With r2SCAN+SOC, we obtain for n-type carriers in SrAg2Se2 (P-3m1) a highest power factor over relaxation time (300 K) of 1.5 ×10¹⁰ W/(m K² s), a highest power factor over relaxation time (600 K) of 4.0 ×10¹⁰ W/(m K² s) and a highest power factor over relaxation time (900 K) of 7.2 ×10¹⁰ W/(m K² s).

Calculations on MnAu2F8 (P2_1/c) with r2SCAN+U yield a distance to the next valence band of its spin of 0.00 eV.

Calculations on the Ag2BaSnS4(100)/KPrS2(0001) heterointerface with r2SCAN+rVV10 with HSE06 band edges (remark: 4f levels left out) yield a valence offset (film less substrate) of -0.81 eV and a conduction offset (film less substrate) of -2.57 eV.

With HSE06, we obtain for Ti(SeO3)2 (R3) a computed least direct gap of 4.11 eV and a computed band gap with spin-orbit coupling of 3.78 eV.

With r2SCAN+rVV10 with HSE06 band edges, we obtain for interstitial cadmium (Cd_i) in MgCd3S4 (P-43m) (remark: further charges may be stable) a zero phonon line (hole capture at charge 0) of 2.27 eV, a relaxation energy (hole capture at charge 0) of 0.51 eV, an emission peak if radiative (hole capture at charge 0) of 1.76 eV and an emission width at 300 K (hole capture at charge 0) of 0.40 eV.

With r2SCAN, we obtain for the (001) surface of Y4Ag3Au (P4/mmm) (ending in Y over Ag, Y and Au) a work function of 3.28 eV.

Calculations on CdSnAsP (Cc) with r2SCAN+rVV10 yield an electron mass (at 4° from the normal to the ab plane) of 0.042 m_e, an electron mass (at 4° from a) of 0.051 m_e and an electron mass (along b) of 0.052 m_e.

Calculations on platinum(II) sulfide (101)/monoclinic bismuth vanadate (010) with r2SCAN+rVV10 yield a work of separation of 0.806 J/m², a shortest distance across of 2.10 Å and an interface dipole of 0.0286 eV.

Calculations on Mo2Co3Al (Cmmm) with r2SCAN yield a density of states within about 0.2 eV of the Fermi level of 0.694 states/eV per atom.

Calculations on an aluminum-for-magnesium substitution (Al_Mg) in MgNH (P6/m) (site 6k, fractional coordinates 0.13, 0.72, 0.5, μi from the compound's decomposition phase equilibrium) with r2SCAN with HSE06 band edges yield a formation energy with Fermi level at valence band top (charge +1) of -1.78 eV, a formation energy with Fermi level at valence band top (charge 0) of 1.61 eV and a formation energy with Fermi level at valence band top (charge -1) of 5.17 eV.

With r2SCAN+rVV10, we obtain for Ag2Te (P1) a net magnetic moment of 0.00 μB/atom.

With r2SCAN shifted to the HSE06 gap, we obtain for NaClO4·H2O (C2/c) a refractive index at long wavelengths of 1.49, an electronic permittivity of 2.22, a refractive index at 589 nm of 1.50, a birefringence at long wavelengths of 0.026, a birefringence at 589 nm of 0.026 and a Abbe number of 78.